Computed values

Crystal  Space group  Theory  Result
CuVCl4  I-4  DFT (PBE)  unit cell volume (12 atoms) 350.8 Å³
ZrTi2C  C2/m  DFT (PBEsol)  conventional cell volume 123.4 Å³; number of formula units Z 2; volume per atom 15.43 Å³
Hf3N4Zr  P6_3/mmc  SCAN  conventional cell volume 185.9 Å³; number of formula units Z 2
MnO6Pd2  Pnnm  r2SCAN meta-GGA  cell volume 180.2 Å³; number of formula units Z 2
Hg6S5Se  P3m1  MACE-MPA-0 (machine-learned potential)  volume of the unit cell (Z = 1) 333.2 Å³; volume per atom 27.76 Å³
N2Na3O6P  Imm2  SevenNet-0 (machine-learned potential)  conventional cell volume (Z = 2) 369.1 Å³
orthorhombic magnesium germanium nitride  -  r2SCAN meta-GGA  unit-cell volume (16 atoms) 189.0 Å³
chalcopyrite silver selenogallate  -  r2SCAN meta-GGA  unit cell volume 398.1 Å³; number of formula units Z 4
IrCo8  I4/mmm  SOGGA  unit cell volume (18 atoms) 193.6 Å³; volume per atom 10.75 Å³
Cl14Co14RbSi14Y21  P-3  r²SCAN+rVV10  volume of the conventional unit cell 1487 Å³; number of atoms in the cell 64; volume per atom 23.23 Å³
CdCl2  R-3m  PBE+D3(BJ)  unit cell volume (hexagonal axes) 225.1 Å³; number of formula units Z 3
LiN3Ti2  Cmcm  HSE06 hybrid DFT  cell volume (24 atoms) 264.5 Å³